Calculated properties

* ScIr4ZnGa2 in P4/mmm: r²SCAN (remark: metallic, and in good metals electrons carry most of the heat) bulk modulus divided by modulus of rigidity 2.20, vl 4.96 km/s, sound velocity vT (shear mode) 2.64 km/s, average sound velocity 2.95 km/s, Debye temperature (ΘD) 362 K, minimum phonon thermal conductivity 0.97 W/m·K
* FeCoPdPt in I-4m2, #119: r²SCAN (remark: metallic, and in good metals electrons carry most of the heat) bulk modulus divided by modulus of rigidity 2.54, vl 4.89 km/s, sound velocity vT (shear mode) 2.49 km/s, average sound velocity 2.79 km/s, Debye temperature (ΘD) 348 K, minimum phonon thermal conductivity 0.97 W/m·K
* Y2SiO5 in Pnma, #62: r²SCAN bulk modulus divided by modulus of rigidity 1.95, vl 7.50 km/s, sound velocity vT (shear mode) 4.14 km/s, average sound velocity 4.62 km/s, Debye temperature (ΘD) 594 K, minimum phonon thermal conductivity 1.6 W/m·K
* Mn3Ni3Sn2 in R3m: r²SCAN (remark: metallic, and in good metals electrons carry most of the heat) bulk modulus divided by modulus of rigidity 3.34, vl 4.59 km/s, sound velocity vT (shear mode) 2.12 km/s, average sound velocity 2.39 km/s, Debye temperature (ΘD) 294 K, minimum phonon thermal conductivity 0.84 W/m·K
* Y2ScPt7P3 in I-4m2, #119: r²SCAN (remark: metallic, and in good metals electrons carry most of the heat) bulk modulus divided by modulus of rigidity 3.24, vl 4.47 km/s, sound velocity vT (shear mode) 2.09 km/s, average sound velocity 2.35 km/s, Debye temperature (ΘD) 272 K, minimum phonon thermal conductivity 0.73 W/m·K
* olivine-type LiNiAsO4: r2SCAN+U bulk modulus divided by modulus of rigidity 1.67, vl 6.29 km/s, sound velocity vT (shear mode) 3.63 km/s, average sound velocity 4.03 km/s, Debye temperature (ΘD) 547 K, minimum phonon thermal conductivity 1.6 W/m·K
* Sr3Co2O5Cl2 in Imm2, #44: r2SCAN+U bulk modulus divided by modulus of rigidity 1.67, vl 5.16 km/s, sound velocity vT (shear mode) 2.97 km/s, average sound velocity 3.30 km/s, Debye temperature (ΘD) 396 K, minimum phonon thermal conductivity 1.0 W/m·K
* InAl2Ge2 in P-3m1, #164: r²SCAN (remark: metallic, and in good metals electrons carry most of the heat) bulk modulus divided by modulus of rigidity 2.48, vl 4.16 km/s, sound velocity vT (shear mode) 2.13 km/s, average sound velocity 2.38 km/s, Debye temperature (ΘD) 256 K, minimum phonon thermal conductivity 0.61 W/m·K
* tetragonal zircon BiVO4 in I4_1/amd, #141: r²SCAN bulk modulus divided by modulus of rigidity 3.29, vl 5.29 km/s, sound velocity vT (shear mode) 2.46 km/s, average sound velocity 2.77 km/s, Debye temperature (ΘD) 340 K, minimum phonon thermal conductivity 0.96 W/m·K
* CuCr(PO4)2 in P2_1/m, #11: r2SCAN+U bulk modulus divided by modulus of rigidity 1.29, vl 6.35 km/s, sound velocity vT (shear mode) 3.92 km/s, average sound velocity 4.32 km/s, Debye temperature (ΘD) 586 K, minimum phonon thermal conductivity 1.6 W/m·K
* AgMgPt2O6 in Cmmm, #65: r²SCAN bulk modulus divided by modulus of rigidity 4.62, vl 5.17 km/s, sound velocity vT (shear mode) 2.12 km/s, average sound velocity 2.40 km/s, Debye temperature (ΘD) 317 K, minimum phonon thermal conductivity 1.0 W/m·K
* C5H6N2NiO6 in P-1, #2: r2SCAN+U+rVV10 bulk modulus divided by modulus of rigidity 2.10, vl 5.35 km/s, sound velocity vT (shear mode) 2.89 km/s, average sound velocity 3.22 km/s, Debye temperature (ΘD) 457 K, minimum phonon thermal conductivity 1.4 W/m·K
* MgZr3Pd12 in P4/mmm: r²SCAN (remark: metallic, and in good metals electrons carry most of the heat) bulk modulus divided by modulus of rigidity 2.16, vl 5.17 km/s, sound velocity vT (shear mode) 2.77 km/s, average sound velocity 3.09 km/s, Debye temperature (ΘD) 366 K, minimum phonon thermal conductivity 0.94 W/m·K
* Al2TeS4 in I4/m, #87: r²SCAN bulk modulus divided by modulus of rigidity 0.98, vl 4.18 km/s, sound velocity vT (shear mode) 2.75 km/s, average sound velocity 3.01 km/s, Debye temperature (ΘD) 311 K, minimum phonon thermal conductivity 0.65 W/m·K
* Sr2PdSb2 in C2/m: r2SCAN+rVV10 (remark: metallic, and in good metals electrons carry most of the heat) bulk modulus divided by modulus of rigidity 1.98, vl 3.71 km/s, sound velocity vT (shear mode) 2.04 km/s, average sound velocity 2.27 km/s, Debye temperature (ΘD) 219 K, minimum phonon thermal conductivity 0.46 W/m·K
* LaPtAg in Pnma, #62: r²SCAN (remark: metallic, and in good metals electrons carry most of the heat) bulk modulus divided by modulus of rigidity 3.11, vl 3.51 km/s, sound velocity vT (shear mode) 1.67 km/s, average sound velocity 1.87 km/s, Debye temperature (ΘD) 197 K, minimum phonon thermal conductivity 0.48 W/m·K
* Ca2TiO4 in Fddd, #70: r²SCAN bulk modulus divided by modulus of rigidity 2.45, vl 6.83 km/s, sound velocity vT (shear mode) 3.51 km/s, average sound velocity 3.93 km/s, Debye temperature (ΘD) 482 K, minimum phonon thermal conductivity 1.3 W/m·K
* zincblende CdS in F-43m, #216: r²SCAN bulk modulus divided by modulus of rigidity 3.54, vl 4.20 km/s, sound velocity vT (shear mode) 1.90 km/s, average sound velocity 2.14 km/s, Debye temperature (ΘD) 217 K, minimum phonon thermal conductivity 0.52 W/m·K; vs experiment: CdS (P63mc): longitudinal speed of sound = 4.5 km/s (single crystal, 300 K, piezoelectrically active mode); CdS (hexagonal, P63mc): Debye temperature = 215 K; CdS (wurtzite, P63mc): transverse speed of sound = 1.84 km/s
* Sr2DySbO6 in P2_1/c, #14: r²SCAN bulk modulus divided by modulus of rigidity 1.86, vl 6.21 km/s, sound velocity vT (shear mode) 3.47 km/s, average sound velocity 3.86 km/s, Debye temperature (ΘD) 477 K, minimum phonon thermal conductivity 1.3 W/m·K
* Zr2AlGe in P2_1/m, #11: r²SCAN (remark: metallic, and in good metals electrons carry most of the heat) bulk modulus divided by modulus of rigidity 1.65, vl 6.08 km/s, sound velocity vT (shear mode) 3.52 km/s, average sound velocity 3.91 km/s, Debye temperature (ΘD) 434 K, minimum phonon thermal conductivity 1.0 W/m·K
* Ca3Ru2Zn9 in Immm, #71: r²SCAN (remark: metallic, and in good metals electrons carry most of the heat) bulk modulus divided by modulus of rigidity 2.09, vl 4.22 km/s, sound velocity vT (shear mode) 2.28 km/s, average sound velocity 2.55 km/s, Debye temperature (ΘD) 290 K, minimum phonon thermal conductivity 0.71 W/m·K
* Zn2SiS4 in I-42m, #121: r²SCAN bulk modulus divided by modulus of rigidity 1.76, vl 5.21 km/s, sound velocity vT (shear mode) 2.96 km/s, average sound velocity 3.29 km/s, Debye temperature (ΘD) 357 K, minimum phonon thermal conductivity 0.82 W/m·K
* Nb2NiSe2S4 in C2/m, #12: r2SCAN+rVV10 bulk modulus divided by modulus of rigidity 1.79, vl 3.94 km/s, sound velocity vT (shear mode) 2.23 km/s, average sound velocity 2.48 km/s, Debye temperature (ΘD) 273 K, minimum phonon thermal conductivity 0.64 W/m·K
* YSc3O6 in P2_1/m, #11: r²SCAN bulk modulus divided by modulus of rigidity 1.99, vl 8.12 km/s, sound velocity vT (shear mode) 4.45 km/s, average sound velocity 4.96 km/s, Debye temperature (ΘD) 654 K, minimum phonon thermal conductivity 1.9 W/m·K